Simulation summary

| compound | space group | theory | remark | Nb3Cu–Nb3Pb mixing energy (Pm-3n endmembers as reference) [meV per atom] |
|---|---|---|---|---|
| Nb6CuPb | Pm-3 | optPBE-vdW | doubtful: it includes the strain energy of another functional's geometry | 60.98 |